Simulation summary

C7H7BrO in P21 / r2SCAN+rVV10 / shear modulus of elasticity: 5.6 GPa / Young's modulus: 14.6 GPa / lateral contraction ratio ν: 0.31 / D_calc: 1.85 g/cm3 / bulk modulus −V(∂P/∂V): 12.6 GPa / universal anisotropy factor A_U: 2.1
Hf3Pd in Cmcm / DFT-r2SCAN / computed energy band gap: 0.00 eV
Ca2Zr2N5 in P4/mmm, cell parameters taken from Ba2Zr2N5 / DFT-r2SCAN / bulk modulus: 64 GPa
Li3AlSiO5 in Pna21 / DFT-r2SCAN / elastic stiffness constant C11: 174 GPa / elastic stiffness constant C12: 60.9 GPa / elastic stiffness constant C13: 50.8 GPa / elastic stiffness constant C22: 146 GPa / elastic stiffness constant C23: 49.8 GPa / elastic stiffness constant C33: 171 GPa
Ru2Ge3 in P-4c2, at 6 GPa / PET-MAD-S 1.6 (machine-learned potential) / lowest optical phonon frequency at Γ (imaginary shown as negative): 20.20 cm^-1
Y3InO in Pm-3m / HISS / lowest optical phonon frequency at Γ (imaginary shown as negative): 115.9 cm^-1
CaY3Au4 in R-3m / DFT-r2SCAN / reflectance at a wavelength of 450 nm: 28 % / reflectance at a wavelength of 550 nm: 38 % / reflectance at a wavelength of 633 nm: 58 % / reflectance at a wavelength of 650 nm: 62 %
Ta3Au in P4/mmm, Ta_Au^{0} center, supercell size: 32 atoms / LAK / near-Fermi-level density of states (DOS, window half-width ≈ 0.4 eV): 0.796 states/eV per atom
Hg5ZnS2Te4 in P3m1 / PET-OMAD-S (machine-learned potential) / bulk modulus: 45 GPa
Ba2Rh4InSb3 in P-4m2 / DFT-r2SCAN / average Bader charge of Ba: 1.26 e / average Bader charge of Rh: -0.73 e / average Bader charge of In: 0.44 e / average Bader charge of Sb: -0.02 e
Ni3Rh in I4/mmm / DFT-r2SCAN / net magnetization: 0.83 μB/atom
(100)-oriented C20H26CoF8N4O10 surface in P-1, terminated by H over H (out of OH), C, CH, half a plane of H, N, C (out of CH2), N (out of CN), H, half a plane of C4H4, C (out of CN), 2 H (out of CH2), half a plane of H, H, 2 H, O (out of OH), 2 O and F, from the bulk band edges / DFT-HSE06 / surface electron affinity χ: 0.19 eV